First-principles data

We ran r2SCAN with HSE06 band edges on crystalline Ir3Pt on amorphous ZrO2 with 4.5 O/nm² between them (remark: a learned potential made the glass; doubtful) and found that its Schottky barrier to the valence band is 2.287 eV.
When the GaP(110)–Sr interface is calculated with r2SCAN with HSE06 band edges (remark: this method failed a lab check: a barrier's change between two contacts on one III–V crystal; this method failed a lab check: a barrier's change between two nitrides or other such compounds on Si or Ge), the Schottky barrier to the conduction band is 1.07 eV and the Schottky barrier to the valence band is 1.16 eV.
We ran optPBE-vdW on GaAl4As3P2 (R3m) (remark: doubtful: it includes the strain energy of another functional's geometry) and found that its E_form is -0.56 eV/atom.
We ran r2SCAN meta-GGA on Ru2HfAl (P4/mmm) and found that its minimum ruthenium–aluminum bond distance d_min is 2.70 angstrom and its minimum ruthenium–hafnium bond distance d_min is 2.70 angstrom.
We ran r2SCAN+rVV10 on Ge32Se63S5 glass (at.%) (remark: a learned potential made the glass) and found that its density (d) is 4.038 g/cc, its tensile modulus is 15.1 GPa, its mean coordination number is 2.64, its average nearest-neighbor bond length is 2.369 angstrom and its formation energy relative to the pure elements is -0.202 eV/atom.
When NiAs-type MgTe (P63/mmc) ((11-20) biaxial strain, ε_∥ = +3%, ε_⊥ = 0) is calculated with AM05, the minimum optical phonon frequency ω_min at the Γ point (imaginary modes negative) is 82.01 cm-1, the direction-averaged optical dielectric constant is 9.107 and the orientationally averaged refractive index in the long-wavelength limit is 3.018.
We ran r2SCAN meta-GGA on BaCa3Rh (Imm2) and found that its calculated energy gap is 0.00 eV.
When CaCo3V4O12 (P1) is calculated with r2SCAN+U, the highest lattice vibrational frequency is 775 cm-1, the highest LO phonon frequency at Γ is 760 cm-1, the centroid of the phonon DOS is 354 cm-1, the Debye characteristic temperature from the first moment of the phonon spectrum is 679 K, the width of the largest phonon bandgap is 24 cm-1 and the zero-point energy correction is 65.8 meV/atom.
When P63/mmc WS2(0001) on Fm-3m Mg2Sn(111) is calculated with r2SCAN+rVV10, the work of separation W_sep is 0.42 J/m2, the minimum interfacial distance is 2.66 angstrom and the interfacial dipole shift is 0.83 eV.
When La3Zn2Si2 (C2/m) is calculated with r2SCAN meta-GGA, the ε″ (interband, 3 eV) is 12 and the ε″ (interband, 5 eV) is 8.0.
We ran r2SCAN meta-GGA on Cu2CdSiSeS3 (Cm) (at a temperature of 600 K) and found that its phonon thermal conductivity is 1.8 W/(m·K), its phonon thermal conductivity of the isotopically pure crystal is 1.8 W/(m·K), its lattice thermal conductivity of a polycrystal with 100 nm grains is 1.1 W/(m·K), its phonon thermal diffusivity is 0.89 mm²/s, its ρc_v is 2.03 MJ/(m³ K) and its heat-capacity-weighted anharmonic linewidth-to-frequency ratio in percent is 7.7.
We ran r2SCAN shifted to the HSE06 gap on Fr2LuAgF6 (Fm-3m) and found that its refractive index in the long-wavelength limit is 1.59, its high-frequency dielectric constant is 2.53, its refractive index n (λ = 589 nm) is 1.60, its V_d is 76, its direct optical absorption onset E_onset at 1 μm⁻¹ is 6.33 eV and its calculated onset–gap separation (E_onset − E_gap) is 1.20 eV.
When the (010) surface of Zn2Ge3O8 (C2/c) is calculated with r2SCAN meta-GGA, the surface energy is 1.15 J/m2.
We ran r2SCAN+rVV10 shifted to the HSE06 gap on C2H6CsF2Ga (C2/c) and found that its refractive index in the long-wavelength limit is 1.53, its high-frequency dielectric constant is 2.36, its refractive index n (λ = 589 nm) is 1.55, its optical anisotropy Δn in the long-wavelength limit is 0.045, its optical anisotropy Δn (589 nm) is 0.051 and its V_d is 58.
We ran r2SCAN+rVV10 with HSE06 band edges on the Ag(111)/1L-antimonene junction (remark: this method failed a lab check: a barrier's change between two contacts, against spectra) and found that its Schottky barrier to the conduction band is 0.571 eV and its Schottky barrier to the valence band is 0.898 eV.
We ran r2SCAN+rVV10 on SrC4O4·3H2O (P-1) and found that its electron effective mass in a direction tilted 4 degrees from the a axis is 1.7 m_0, its electron effective mass at 11° from the b axis is 4.1 m_0 and its m_e* (2° from c*) is 44 m_0.